Y10Au3As8O10 (space group #79); DFT-r2SCAN; distance to the convex hull 1 meV/atom; cohesive energy (E_coh) 5.80 eV atom⁻¹; total DOS at the Fermi energy 0.05 per eV per atom; unrenormalised electronic heat capacity coefficient 3.7 mJ/(mol K²); volumetric mass density 6.57 g/cc; DFT+SOC formation energy -2.486 eV atom⁻¹
Fe13Ni3 (space group #38); DFT-r2SCAN; distance to the convex hull 15 meV/atom; cohesive energy (E_coh) 4.70 eV atom⁻¹; total DOS at the Fermi energy 0.67 per eV per atom; unrenormalised electronic heat capacity coefficient 25.4 mJ/(mol K²); volumetric mass density 8.07 g/cc
Hf3Pd2Al7 (space group #166); DFT-r2SCAN; distance to the convex hull 32 meV/atom; cohesive energy (E_coh) 5.01 eV atom⁻¹; total DOS at the Fermi energy 0.26 per eV per atom; unrenormalised electronic heat capacity coefficient 7.4 mJ/(mol K²); volumetric mass density 7.84 g/cc; DFT+SOC formation energy -0.643 eV atom⁻¹
Mg2Pd9Zn (space group #123); DFT-r2SCAN; distance to the convex hull 27 meV/atom; cohesive energy (E_coh) 3.90 eV atom⁻¹; total DOS at the Fermi energy 0.94 per eV per atom; unrenormalised electronic heat capacity coefficient 26.6 mJ/(mol K²); volumetric mass density 9.91 g/cc
Sr2CuAu3Zn4 (space group P-4m2); DFT-r2SCAN; distance to the convex hull 35 meV/atom; cohesive energy (E_coh) 2.82 eV atom⁻¹; total DOS at the Fermi energy 0.41 per eV per atom; unrenormalised electronic heat capacity coefficient 9.6 mJ/(mol K²); volumetric mass density 8.77 g/cc; DFT+SOC formation energy -0.467 eV atom⁻¹
Ti9Ta4Al11 (space group #65); DFT-r2SCAN; distance to the convex hull 69 meV/atom; cohesive energy (E_coh) 5.07 eV atom⁻¹; total DOS at the Fermi energy 0.53 per eV per atom; unrenormalised electronic heat capacity coefficient 30.0 mJ/(mol K²); volumetric mass density 6.11 g/cc; DFT+SOC formation energy -0.338 eV atom⁻¹
AgCrIO6 (space group #163); DFT-r2SCAN; distance to the convex hull 66 meV/atom; cohesive energy (E_coh) 3.60 eV atom⁻¹; total DOS at the Fermi energy 0.25 per eV per atom; unrenormalised electronic heat capacity coefficient 5.22 mJ/(mol K²); volumetric mass density 5.74 g/cc; DFT+SOC formation energy -0.854 eV atom⁻¹
CaFeZnP (space group #129); DFT-r2SCAN; distance to the convex hull 192 meV/atom; cohesive energy (E_coh) 3.44 eV atom⁻¹; total DOS at the Fermi energy 0.50 per eV per atom; unrenormalised electronic heat capacity coefficient 4.68 mJ/(mol K²); volumetric mass density 4.24 g/cc
Ba3ScNb2O9 (space group P-3m1); DFT-r2SCAN; distance to the convex hull 6 meV/atom; cohesive energy (E_coh) 6.55 eV atom⁻¹; total DOS at the Fermi energy 0.23 per eV per atom; unrenormalised electronic heat capacity coefficient 8.2 mJ/(mol K²); volumetric mass density 6.25 g/cc
Gd (space group #67); DFT-r2SCAN; distance to the convex hull 96 meV/atom; cohesive energy (E_coh) 3.93 eV atom⁻¹; total DOS at the Fermi energy 0.69 per eV per atom; unrenormalised electronic heat capacity coefficient 1.64 mJ/(mol K²); volumetric mass density 7.67 g/cc [measured: Gd (P63/mmc): cohesive energy 95.75 kcal/mol, or 4.152 eV per atom (heat of sublimation at 298 K), density 7.87 g/cm³ (at STP); Gd (α, P63/mmc): Sommerfeld coefficient 4.48 mJ/(mol K²)]
TaMoTe4 (space group #31); r²SCAN+rVV10; distance to the convex hull 6 meV/atom; cohesive energy (E_coh) 4.42 eV atom⁻¹; total DOS at the Fermi energy 0.38 per eV per atom; unrenormalised electronic heat capacity coefficient 5.34 mJ/(mol K²); volumetric mass density 8.36 g/cc; DFT+SOC formation energy -0.359 eV atom⁻¹
Y6GeBi2Te3 (space group #12); r²SCAN+rVV10; distance to the convex hull 13 meV/atom; cohesive energy (E_coh) 4.96 eV atom⁻¹; total DOS at the Fermi energy 0.33 per eV per atom; unrenormalised electronic heat capacity coefficient 9.5 mJ/(mol K²); volumetric mass density 6.66 g/cc; DFT+SOC formation energy -1.392 eV atom⁻¹